Simulation summary

With r²SCAN, we obtain for the Sc-Ni compound ScNi (No. 63) a states at the Fermi level of 0.72 per eV per atom.